Calculated properties

We ran r²SCAN on descloizite (PbZnVO₄(OH)) and found that its K_0 is 87 GPa.